{"formula": "SrBiO2I", "sg": "#63", "xc": "r²SCAN", "molar heat capacity at constant volume at 50 K [J/(mol K)]": 43.5, "molar heat capacity at constant volume at 100 K [J/(mol K)]": 70.5, "molar heat capacity at constant volume at 200 K [J/(mol K)]": 99.0, "molar heat capacity at constant volume at 298 K [J/(mol K)]": 110.5, "molar heat capacity at constant volume at 600 K [J/(mol K)]": 120.5, "molar heat capacity at constant volume at 1000 K [J/(mol K)]": 123.0}
{"formula": "V12Al3As", "sg": "Pmmm", "xc": "r²SCAN", "distance to the convex hull [meV/atom]": 80, "E_coh [eV per atom]": 4.62, "total density of states (TDOS) at E_F [per eV per atom]": 1.20, "γ_bare [mJ/(mol K²)]": 45.4, "density [g/cm³]": 5.82}
{"formula": "RuCoNiAl", "sg": "I-4m2", "case": "(100) surface, 7.2 Å film", "xc": "PBEsol+DMFT", "γ [mJ/(mol K²)]": 37.308}
{"formula": "LiCeHf2N4", "sg": "#63", "xc": "r²SCAN", "distance to the convex hull [meV/atom]": 4, "E_coh [eV per atom]": 6.43, "total density of states (TDOS) at E_F [per eV per atom]": 0.21, "γ_bare [mJ/(mol K²)]": 4.00, "density [g/cm³]": 9.72, "formation energy per atom including spin-orbit coupling [eV per atom]": -1.754}
{"formula": "Ca2Pd7InP3", "sg": "#119", "xc": "r²SCAN", "distance to the convex hull [meV/atom]": 0.0, "E_coh [eV per atom]": 4.37, "total density of states (TDOS) at E_F [per eV per atom]": 0.41, "γ_bare [mJ/(mol K²)]": 12.3, "density [g/cm³]": 7.68}
{"formula": "Ni4Pt", "sg": "#87", "xc": "r²SCAN", "molar heat capacity at constant volume at 50 K [J/(mol K)]": 25.0, "molar heat capacity at constant volume at 100 K [J/(mol K)]": 71.5, "molar heat capacity at constant volume at 200 K [J/(mol K)]": 107.0, "molar heat capacity at constant volume at 298 K [J/(mol K)]": 116.0, "molar heat capacity at constant volume at 600 K [J/(mol K)]": 122.5, "molar heat capacity at constant volume at 1000 K [J/(mol K)]": 124.0}
{"formula": "Co4NiAl3", "sg": "#65", "xc": "PBEsol+DMFT", "γ [mJ/(mol K²)]": 39.784}
{"formula": "La3Ir2Sn4", "sg": "#12", "xc": "r²SCAN", "distance to the convex hull [meV/atom]": 62, "E_coh [eV per atom]": 5.13, "total density of states (TDOS) at E_F [per eV per atom]": 0.52, "γ_bare [mJ/(mol K²)]": 11.07, "density [g/cm³]": 8.98, "formation energy per atom including spin-orbit coupling [eV per atom]": -0.782}